First-principles data

compound; symmetry; experimental value; functional; remark; formation energy [eV/atom]
cubic calcium fluoride; -; formation enthalpy = -4.198 eV/atom (298.15 K); r2SCAN meta-GGA; -; -4.25
FrSb(PO₄)₂; P-3, No. 147; -; r2SCAN meta-GGA; -; -2.17
LiCaMgGa; F-43m, No. 216; -; r2SCAN meta-GGA; -; -0.31
C₁₃H₁₄BClN₄O₄; P-1, No. 2; -; r2SCAN+rVV10; -; -0.37
Cu2InF6; C2/m; -; r2SCAN meta-GGA; -; -2.05
OsO2; P42/mnm; formation enthalpy = -70.4 kcal/mol (298 K); r2SCANh; -; -1.04
Sc₂Pt₈Bi; P4/mmm, No. 123; -; r2SCAN meta-GGA; -; -0.85
GeSi₄C₂; R3m, No. 160; -; vdW-DF3-opt2; doubtful: it includes the strain energy of another functional's geometry; 0.32
Ag₂CuIn₉; C2/m, No. 12; -; MS-B86bl; doubtful: it includes the strain energy of another functional's geometry; 0.08
Ag₂Au₄In; Cm, No. 8; -; PET-OMAD-S (machine-learned potential); -; -0.10
Ga4Al2PSb5; P3m1; -; r2SCAN meta-GGA; -; -0.26
SrBi₂O₄; Pbam, No. 55; -; r2SCAN+rVV10; -; -1.79